ZrNi2P2 in P-3m1; PBEsol; lowest optical-branch frequency at the BZ center (negative for an imaginary mode): 150.3 cm⁻¹; phonon resistivity ρph perpendicular to c at T = 300 K: 19.47 μΩ cm; phonon contribution to the c-axis resistivity at 300 K: 16.02 μΩ cm; λep: 0.420; 300 K electron mean free path: 5.252 nm
BaMg2O3 in Immm; r2SCAN; theoretical density: 4.90 g/cc; formation energy with respect to competing phases: 46 meV per atom; cohesive energy of the solid: 5.19 eV per atom
SrVO3 on 4H-SiC(0001); r2SCAN; interfacial energy γ: -2.06 J m-2
MoS2 in R-3m; r2SCAN+rVV10; shear modulus of elasticity: 36 GPa; elastic modulus: 89 GPa; vs observed: MoS2 (phase not stated): Young's modulus 270 GPa (single and few-layer)
AgTaCl6 in R-3; r2SCAN+rVV10; in-plane (ab) electron effective mass: 1.6 m0; electron effective mass along the c axis: 3.5 m0
Ge4SeS3 in P-1; HSE06+SOC; S_undoped(900 K): -423 μV/K
gallium selenide (GaSe) in C2/m; r2SCAN+rVV10 and r2SCAN; strongest infrared line wavenumber: 206 cm⁻¹; intensity of the strongest infrared line: 110 km/mol; sum of IR intensities: 295 km/mol; highest LO frequency of the IR-active modes: 295 cm⁻¹
YFeRh4Ga2 in P4/mmm; r2SCAN+SOC; magnetocrystalline anisotropy K: -0.47 MJ/m³; E_MAE: -0.35 meV per magnetic atom; spin-only magnetisation: 0.43 T
Si3Te4 in R-3m; r2SCAN+rVV10 (remark: doubtful); electronic DOS in a window of about ±0.2 eV centered on the Fermi energy: 0.391 states/eV per atom
Ga2AlTe3 in C2/m; HSE06; theoretical E_gap: 1.64 eV
Ni2Zr3B2N3 in I4/mmm; r2SCAN; N 2p orbital occupancy per atom: 4.1; N 2p-band center vs. EF (occupied states): -5.58 eV
WMo3Te4S4 in P-6m2; r2SCAN+rVV10; interband imaginary permittivity ε″ at 3 eV: 12; interband imaginary permittivity ε″ at 5 eV: 13
Cu2CdI4 in P-42m; r2SCAN+rVV10; hull distance: 32 meV per atom; cohesive energy of the solid: 2.58 eV per atom; theoretical density: 5.49 g/cc; ΔEf with SOC: -0.368 eV per atom
La2GeS5 in P21/c; r2SCAN+SOC; valence-band spin-splitting energy: 0.00 meV; valence-band spin-splitting coefficient α: 0.00 eV Å; spin-splitting energy ΔE (CB): 0.00 meV; spin-splitting parameter α of the conduction band: 0.00 eV Å
RuCoSi4 in R-3m; MACE-MPA-0 (machine-learned potential); atomic volume: 14.0 Å³/atom
YPt4Zn in F-43m; r2SCAN; ratio of absorption cross-section to particle volume for a small sphere suspended in water at wavelengths of 400 to 700 nm: 13 μm²/μm³; ratio of absorption cross-section to particle volume for a small sphere suspended in water at wavelengths of 700 to 1350 nm: 5.3 μm²/μm³